Within DFT-r2SCAN, monoclinic Al₄Ga₃AgTl₂S₁₂ in #4 (temperature: 150) is found to have a κL along the highest-κ direction at 150 K (r2SCAN, BTE) of 0.86 W/(m K), a direction-averaged phonon thermal conductivity of the isotopically pure crystal at 150 K from the Boltzmann transport equation with r2SCAN of 0.61 W/(m K), a proportion of heat-carrying phonon scattering due to four-phonon interactions in an r2SCAN BTE calculation at 150 K of 10.4 %, a κ-weighted median phonon MFP (r2SCAN, BTE, 150 K) of 4.2 nm, a lattice contribution to the thermal conductivity along a at 150 K (Boltzmann transport, r2SCAN functional) of 0.48 W/(m K) and a phonon thermal conductivity along b at 150 K from r²SCAN Boltzmann transport calculations of 0.86 W/(m K).